Calculated properties

La3Co (Pnma) / r2SCAN / volume of the unit cell (16 atoms) 479.0 Å³